Computed values

With DFT-r2SCAN, we obtain for rhombohedral CuZnAl2 (R-3m) an energy above hull of 107 meV/atom, a cohesive energy of 3.19 eV/atom, a states at Fermi level of 0.26 per eV per atom, an unenhanced Sommerfeld coefficient of 2.44 mJ/(mol K²) and a density of 5.30 g/cm³.
With DFT-r2SCAN, we obtain for tetragonal FeRuIr2 (P4/mmm) an energy above hull of 47 meV/atom, a cohesive energy of 6.38 eV/atom, a states at Fermi level of 0.69 per eV per atom, an unenhanced Sommerfeld coefficient of 6.48 mJ/(mol K²), a density of 16.6 g/cm³ and a formation energy with spin-orbit coupling of -0.083 eV/atom.
With DFT-r2SCAN, we obtain for orthorhombic CsAuPb2 (Cmcm) an energy above hull of 0.0 meV/atom, a cohesive energy of 2.75 eV/atom, a states at Fermi level of 0.25 per eV per atom, an unenhanced Sommerfeld coefficient of 2.40 mJ/(mol K²), a density of 8.81 g/cm³ and a formation energy with spin-orbit coupling of -0.312 eV/atom.
With DFT-r2SCAN, we obtain for hexagonal Hf2NiAl3 (P63/mmc) an energy above hull of 18 meV/atom, a cohesive energy of 5.27 eV/atom, a states at Fermi level of 0.67 per eV per atom, an unenhanced Sommerfeld coefficient of 9.42 mJ/(mol K²), a density of 8.54 g/cm³ and a formation energy with spin-orbit coupling of -0.582 eV/atom.
Calculations on tetragonal UPdSb2 (P4/nmm) with DFT-r2SCAN yield an energy above hull of 0.0 meV/atom, a cohesive energy of 4.31 eV/atom, a states at Fermi level of 0.57 per eV per atom, an unenhanced Sommerfeld coefficient of 5.36 mJ/(mol K²), a density of 10.29 g/cm³ and a formation energy with spin-orbit coupling of -0.646 eV/atom.
With DFT-r2SCAN, we obtain for tetragonal SrMgZnSn2 (P4/nmm) an energy above hull of 0.0 meV/atom, a cohesive energy of 2.78 eV/atom, a states at Fermi level of 0.24 per eV per atom, an unenhanced Sommerfeld coefficient of 2.80 mJ/(mol K²), a density of 5.29 g/cm³ and a formation energy with spin-orbit coupling of -0.479 eV/atom.
With DFT-r2SCAN, we obtain for rhombohedral Ta2Mn3Ir (R-3m) an energy above hull of 28 meV/atom, a cohesive energy of 5.75 eV/atom, a states at Fermi level of 0.83 per eV per atom, an unenhanced Sommerfeld coefficient of 11.76 mJ/(mol K²), a density of 13.48 g/cm³ and a formation energy with spin-orbit coupling of -0.312 eV/atom.
Calculations on orthorhombic V3Ni2Rh3 (Pmmm) with DFT-r2SCAN yield an energy above hull of 49 meV/atom, a cohesive energy of 5.27 eV/atom, a states at Fermi level of 0.75 per eV per atom, an unenhanced Sommerfeld coefficient of 14.16 mJ/(mol K²) and a density of 9.55 g/cm³.
Calculations on LaTaRu2 (P4/mmm) with DFT-r2SCAN yield an energy above hull of 98 meV/atom, a cohesive energy of 6.40 eV/atom, a states at Fermi level of 0.77 per eV per atom, an unenhanced Sommerfeld coefficient of 7.24 mJ/(mol K²), a density of 11.59 g/cm³ and a formation energy with spin-orbit coupling of -0.281 eV/atom.
With DFT-r2SCAN, we obtain for hexagonal ScWB4 (P6/mmm) an energy above hull of 98 meV/atom, a cohesive energy of 6.76 eV/atom, a states at Fermi level of 0.26 per eV per atom, an unenhanced Sommerfeld coefficient of 3.72 mJ/(mol K²), a density of 8.21 g/cm³ and a formation energy with spin-orbit coupling of -0.622 eV/atom.
With DFT-r2SCAN, we obtain for BaPdGa2Ge (I4mm) an energy above hull of 19 meV/atom, a cohesive energy of 3.77 eV/atom, a states at Fermi level of 0.40 per eV per atom, an unenhanced Sommerfeld coefficient of 4.75 mJ/(mol K²) and a density of 6.93 g/cm³.
Calculations on SrCa14La (P4/mmm) with DFT-r2SCAN yield an energy above hull of 21 meV/atom, a cohesive energy of 2.16 eV/atom, a states at Fermi level of 0.98 per eV per atom, an unenhanced Sommerfeld coefficient of 37.0 mJ/(mol K²) and a density of 1.87 g/cm³.
With DFT-r2SCAN, we obtain for orthorhombic YAgInSn (Pmmm) an energy above hull of 52 meV/atom, a cohesive energy of 3.63 eV/atom, a states at Fermi level of 0.31 per eV per atom, an unenhanced Sommerfeld coefficient of 2.92 mJ/(mol K²), a density of 7.70 g/cm³ and a formation energy with spin-orbit coupling of -0.464 eV/atom.
Calculations on orthorhombic LaMnGe3 (Cmmm) with DFT-r2SCAN yield an energy above hull of 102 meV/atom, a cohesive energy of 4.21 eV/atom, a states at Fermi level of 0.41 per eV per atom, an unenhanced Sommerfeld coefficient of 4.80 mJ/(mol K²) and a density of 6.47 g/cm³.
With DFT-r2SCAN, we obtain for GdTaSi (P4/nmm) an energy above hull of 0.0 meV/atom, a cohesive energy of 6.21 eV/atom, a states at Fermi level of 0.25 per eV per atom, an unenhanced Sommerfeld coefficient of 1.74 mJ/(mol K²), a density of 9.64 g/cm³ and a formation energy with spin-orbit coupling of -0.665 eV/atom.
Calculations on orthorhombic BaScTe3 (Pnma) with r²SCAN+rVV10 yield an energy above hull of 81 meV/atom, a cohesive energy of 4.30 eV/atom, a states at Fermi level of 0.46 per eV per atom, an unenhanced Sommerfeld coefficient of 5.45 mJ/(mol K²), a density of 5.67 g/cm³ and a formation energy with spin-orbit coupling of -1.523 eV/atom.
With DFT-r2SCAN, we obtain for monoclinic Ti2Mn2C3 (C2/m) an energy above hull of 54 meV/atom, a cohesive energy of 6.06 eV/atom, a states at Fermi level of 0.08 per eV per atom, an unenhanced Sommerfeld coefficient of 1.26 mJ/(mol K²) and a density of 5.42 g/cm³.
With DFT-r2SCAN, we obtain for Pa2AsON (P3m1) an energy above hull of 0.0 meV/atom, a cohesive energy of 6.98 eV/atom, a states at Fermi level of 0.23 per eV per atom, an unenhanced Sommerfeld coefficient of 2.70 mJ/(mol K²), a density of 10.56 g/cm³ and a formation energy with spin-orbit coupling of -2.357 eV/atom.
With DFT-r2SCAN, we obtain for MgNi6As4 (P-6m2) an energy above hull of 41 meV/atom, a cohesive energy of 4.04 eV/atom, a states at Fermi level of 0.51 per eV per atom, an unenhanced Sommerfeld coefficient of 13.2 mJ/(mol K²) and a density of 7.66 g/cm³.
With DFT-r2SCAN, we obtain for cubic NbIr7 (Fm-3m) an energy above hull of 43 meV/atom, a cohesive energy of 7.34 eV/atom, a states at Fermi level of 0.77 per eV per atom, an unenhanced Sommerfeld coefficient of 14.40 mJ/(mol K²), a density of 20.56 g/cm³ and a formation energy with spin-orbit coupling of -0.297 eV/atom.
Calculations on monoclinic Ca3Ag4Si2 (C2/m) with DFT-r2SCAN yield an energy above hull of 74 meV/atom, a cohesive energy of 3.32 eV/atom, a states at Fermi level of 0.52 per eV per atom, an unenhanced Sommerfeld coefficient of 10.98 mJ/(mol K²) and a density of 4.97 g/cm³.
With DFT-r2SCAN, we obtain for monoclinic Sc5Ni2 (C2/c) an energy above hull of 10 meV/atom, a cohesive energy of 4.49 eV/atom, a states at Fermi level of 1.21 per eV per atom, an unenhanced Sommerfeld coefficient of 19.88 mJ/(mol K²) and a density of 4.04 g/cm³.
With DFT-r2SCAN, we obtain for monoclinic Ni2Pt (Cm) an energy above hull of 82 meV/atom, a cohesive energy of 5.02 eV/atom, a states at Fermi level of 0.88 per eV per atom, an unenhanced Sommerfeld coefficient of 6.27 mJ/(mol K²), a density of 13.82 g/cm³ and a formation energy with spin-orbit coupling of -0.019 eV/atom.
With DFT-r2SCAN, we obtain for Ca2Ir5InSi2 (P4/mbm) an energy above hull of 86 meV/atom, a cohesive energy of 5.82 eV/atom, a states at Fermi level of 0.29 per eV per atom, an unenhanced Sommerfeld coefficient of 6.9 mJ/(mol K²), a density of 12.11 g/cm³ and a formation energy with spin-orbit coupling of -0.641 eV/atom.